DFT results

Calculations on Y2RhIr (space group Fm-3m, cubic) with DFT (r2SCAN) yield a CIELAB lightness L* of 77, a CIELAB red-green coordinate a* of 5, a CIE b* of 23 and a CIELAB chroma C* of 24. With DFT (r2SCAN), we obtain for Nb5Ga13 (space group Cmmm, orthorhombic) a CIELAB lightness L* of 75, a CIELAB red-green coordinate a* of 2, a CIE b* of -2 and a CIELAB chroma C* of 3. With DFT (r2SCAN), we obtain for BaCo2Al9 (space group P6/mmm) a CIELAB lightness L* of 81, a CIELAB red-green coordinate a* of -1, a CIE b* of 4 and a CIELAB chroma C* of 4. With DFT (r2SCAN), we obtain for Au3Bi (space group P63/mmc, hexagonal) a CIELAB lightness L* of 84, a CIELAB red-green coordinate a* of 1, a CIE b* of 4 and a CIELAB chroma C* of 4. Calculations on TbNi10Si2 (space group P4/nmm, tetragonal) with DFT (r2SCAN) yield a CIELAB lightness L* of 82, a CIELAB red-green coordinate a* of -1, a CIE b* of 1 and a CIELAB chroma C* of 1. Calculations on MgNiIn4 (space group Cmcm, orthorhombic) with DFT (r2SCAN) yield a CIELAB lightness L* of 88, a CIELAB red-green coordinate a* of 0.00, a CIE b* of 1 and a CIELAB chroma C* of 1. With DFT (r2SCAN), we obtain for MgGa4Al (space group C2/m, monoclinic) a CIELAB lightness L* of 94, a CIELAB red-green coordinate a* of -2, a CIE b* of -1 and a CIELAB chroma C* of 2. With DFT (r2SCAN), we obtain for Hf2ZrMn (space group P4/mmm, tetragonal) a CIELAB lightness L* of 77, a CIELAB red-green coordinate a* of 5, a CIE b* of 1 and a CIELAB chroma C* of 5. With DFT (r2SCAN), we obtain for CaMgInSn (space group Pmmm) a CIELAB lightness L* of 87, a CIELAB red-green coordinate a* of 1, a CIE b* of 3 and a CIELAB chroma C* of 3. With r²SCAN+rVV10, we obtain for Ag4Sn2Te5 (space group R-3m, rhombohedral) a CIELAB lightness L* of 77, a CIELAB red-green coordinate a* of -1, a CIE b* of -4 and a CIELAB chroma C* of 5. Calculations on La3Ga2Al4 (space group C2/m, monoclinic) with DFT (r2SCAN) yield a CIELAB lightness L* of 74, a CIELAB red-green coordinate a* of 1, a CIE b* of -3 and a CIELAB chroma C* of 3. Calculations on CaAg2Bi2 (space group Cmcm, orthorhombic) with r²SCAN+rVV10 yield a CIELAB lightness L* of 74, a CIELAB red-green coordinate a* of 11, a CIE b* of 5 and a CIELAB chroma C* of 12. Calculations on Nb4C3N (space group P2/c) with DFT (r2SCAN) yield a CIELAB lightness L* of 82, a CIELAB red-green coordinate a* of 2, a CIE b* of 21 and a CIELAB chroma C* of 21. Calculations on Sr3Mg3Zn8 (space group Immm, orthorhombic) with DFT (r2SCAN) yield a CIELAB lightness L* of 87, a CIELAB red-green coordinate a* of 0.00, a CIE b* of 5 and a CIELAB chroma C* of 5. Calculations on Sr2FeSnO6 (space group P4/mmm, tetragonal) with r²SCAN+U yield a CIELAB lightness L* of 48, a CIELAB red-green coordinate a* of 7, a CIE b* of -9 and a CIELAB chroma C* of 11. With DFT (r2SCAN), we obtain for Mg3PdAg2 (space group P4/mmm, tetragonal) a CIELAB lightness L* of 87, a CIELAB red-green coordinate a* of 2, a CIE b* of 0.00 and a CIELAB chroma C* of 2.